Calculated properties

Crystal  Space group  Functional  Result
CaCd2ZnSe4  R3m  DFT-HSE06  volume of the unit cell (hexagonal axes) 695.6 Å³; number of atoms in the cell 24; volume per atom 28.98 Å³
SrZnSeTe  R3m  MACE-MPA-0 (machine-learned potential)  volume of the unit cell (hexagonal axes, 12 atoms) 335.2 Å³
manganese(II) tellurite  Pnma  r2SCAN+U  volume of the unit cell 262.8 Å³; number of atoms in the cell 20; volume per atom 13.14 Å³
Sb4S3Te3  C2/m  r2SCAN+D4  volume of the unit cell 590.0 Å³; number of formula units Z 2
Ge3HfO8  C2/m  MACE-MPA-0+D3(BJ) (machine-learned potential)  volume of the unit cell 245.3 Å³; number of atoms in the cell 24
GaAlBP3  P3m1  PET-MAD-S 1.6 (machine-learned potential)  volume of the unit cell (Z = 2) 209.2 Å³
Zr-Co-Ni compound Zr2Co2Ni  Immm  DFT-r2SCAN  volume of the unit cell (10 atoms) 149.0 Å³
Na3MoRh2As3 (sodium molybdenum rhodium arsenide)  P2_1/m  DFT-r2SCAN  volume of the unit cell 348.1 Å³; number of formula units Z 2
C4H16Fe3N4Se4  C2/c  r2SCAN+rVV10  volume of the unit cell 1323 Å³; number of formula units Z 4; volume per atom 10.67 Å³
ilmenite-type MgSnO3  R-3  PET-OMat-S (machine-learned potential)  volume of the unit cell (hexagonal axes) 352.0 Å³; number of atoms in the cell 30; volume per atom 11.73 Å³
CoNiC2  Pm  MS-B86bl  volume of the unit cell 31.69 Å³; number of formula units Z 1; volume per atom 7.922 Å³
Ca2Pd3As (calcium palladium arsenide)  R-3m  r2SCAN+rVV10  volume of the unit cell (hexagonal axes) 333.1 Å³; number of atoms in the cell 18
La-Sc-Al compound LaScAl2  P4/mmm  DFT-r2SCAN  volume of the unit cell (4 atoms) 93.04 Å³
In-Cu-Ni-Sn compound InCuNiSn  Pmm2  DFT-PBE  volume of the unit cell (Z = 2) 146.1 Å³; volume per atom 18.27 Å³
Ca-Y-Cu-Zn compound CaYCuZn  F-43m  HSEsol  volume of the unit cell (Z = 4) 352.0 Å³
tantalum(III) chloride  C2/m  rVV10  volume of the unit cell (Z = 4) 373.9 Å³
GaAl3N4  R3m  PET-OMat-S (machine-learned potential)  volume of the unit cell (hexagonal axes, 24 atoms) 262.3 Å³
LiYAgP2  Pmmm  PET-OMAD-S (machine-learned potential)  volume of the unit cell (5 atoms) 83.36 Å³
Mg2ZrO4 (magnesium zirconium oxide)  Imma  vdW-DF  volume of the unit cell 352.9 Å³; number of formula units Z 4
Eu3H (europium hydride)  P6_3/mcm  DFT-r2SCAN  volume of the unit cell 239.7 Å³; number of atoms in the cell 8
Li2BaAsP  I4mm  DFT-PBEsol  volume of the unit cell 205.8 Å³; number of formula units Z 2; volume per atom 20.58 Å³
Ir-Rh-Pt compound IrRh2Pt12  I4/m  OFR2  volume of the unit cell (30 atoms) 445.3 Å³
BaCuPS4  I-4  DFT-PBEsol  volume of the unit cell 353.0 Å³; number of atoms in the cell 14; volume per atom 25.21 Å³
CaRh3Te6 (calcium rhodium telluride)  P-31m  DFT-r2SCAN  volume of the unit cell 279.9 Å³; number of atoms in the cell 10
LuBiO3 (lutetium bismuth oxide)  R3c  r2SCAN+D4  volume of the unit cell (hexagonal axes) 450.9 Å³; number of formula units Z 6
Cd2MnPN4  Fmm2  DFT-r2SCAN  volume of the unit cell 399.2 Å³; number of atoms in the cell 32
AgCoAsO4  P21/c  PBE+U  volume of the unit cell 443.0 Å³; number of atoms in the cell 28
Mn2FePt9  P-3m1  r2SCAN+rVV10  volume of the unit cell 176.3 Å³; number of atoms in the cell 12
Ag2Be17S18  P-4m2  DFT-HSE06  volume of the unit cell 538.4 Å³; number of formula units Z 1
GaAlSe3  Cmc21  rev-vdW-DF2  volume of the unit cell (20 atoms) 462.9 Å³
CsHfF3 (cesium hafnium fluoride)  Pm-3m  DFT-PBE  volume of the unit cell 89.73 Å³; number of formula units Z 1
SrCaPb2TeS3  Pm  MS-B86bl  volume of the unit cell (8 atoms) 235.6 Å³